Calculated properties

At the r²SCAN level, PbBiO(AsO₄) (C2/m) (remark: has imaginary modes) shows a most imaginary phonon frequency of -54 cm-1, a highest phonon frequency of 877 cm-1 and a highest longitudinal phonon frequency at gamma of 877 cm-1.
According to r²SCAN, LiAl(CO3)2 (R-3) has a theoretical band gap of 5.49 eV.
At the r2SCAN+rVV10 level, amorphous Ge40S21Te21Se18 (remark: a learned potential made the glass) shows an electronic dielectric constant of 10.3 and a static dielectric constant of 18.9.
At the r²SCAN level, PtAlTaO₆ (P4₂nm) shows a nearest neighbours (Al–O) of 1.89 Å, a nearest neighbours (Ta–O) of 1.96 Å and a nearest neighbours (Pt–O) of 2.00 Å.
At the r²SCAN level, Cu₅As₂ (Ibam) shows a states at the Fermi level of 0.30 per eV per atom.
According to v2-sregTM, TaWSe2Te2 (P3m1) (-1% biaxial strain in the (0001) plane) has a density of states within about 0.2 eV of the Fermi level of 0.498 states/eV per atom.
At the r2SCAN+rVV10 with HSE06 band edges level, the Si_B defect in h-BN (P6₃/mmc) (remark: The perfect crystal gains by a distortion that a defect or a carrier set off in another calculation, so it is probably unstable at 0 K, and these numbers are for the undistorted form) shows a unpaired electrons (charge +1) of 0.00, a unpaired electrons (charge 0) of 1 and a unpaired electrons (charge -1) of 0.00.
According to DD-r2SCANH, ScSb₂Se₂S₂Br (C2/m) (+2% uniaxial strain along [010], other dimensions held) has a theoretical band gap of 1.93 eV.
At the r²SCAN level, La₃CoIn (C2/m) shows a width of hyperbolic range of 0.00 eV and a mean interband ε2 from 800 to 2500 nm of 36.
According to r2SCAN+rVV10, Na₂TlSb₄ (Pbam) has a density of 5.70 g/cm³, an energy above competing phases of 42 meV/atom, a cohesive energy of 2.47 eV/atom and a states at Fermi level of 0.18 per eV per atom.
According to r²SCAN, SrCu₃Ge (P4/nmm) has a mean Bader basin volume (Sr) of 18.1 Å³, a mean Bader basin volume (Cu) of 17.1 Å³ and a mean Bader basin volume (Ge) of 20.9 Å³.
At the r2SCAN+rVV10 level, K₂Pb₃Br₈ (C2/m) shows an energy above hull of 51 meV/atom, a cohesive energy of 3.08 eV/atom, a density of 4.43 g/cm³ and a formation energy with spin-orbit coupling of -1.243 eV/atom.
At the r2SCAN with HSE06 band edges level, the V_Ga defect in CaGa₂S₄ (Fddd) (site 32h at 0.09 0.3 0.25) (remark: further charges may be stable) shows a transition level above valence band (+3/+1) of 0.64 eV, a transition level below conduction band (+3/+1) of 3.31 eV, a transition level above valence band (+1/-1) of 1.66 eV, a transition level below conduction band (+1/-1) of 2.29 eV, a transition level above valence band (-2/-3) of 2.23 eV and a transition level below conduction band (-2/-3) of 1.72 eV.
At the MACE-MPA-0 (machine-learned potential) level, HfV₂Rh₉ (P3̄m1) (+1.6% biaxial strain in the (0001) plane, other dimensions held) shows a lowest optical phonon at the zone centre (negative if imaginary) of 70.93 cm⁻¹.
According to r2SCAN+U, leningradite PbCu₃V₂O₈Cl₂ has a Curie Weiss temperature of -23 K.
According to BLYP, RbCsZnO₂ (I4mm) has an energy of formation of -1.42 eV per atom.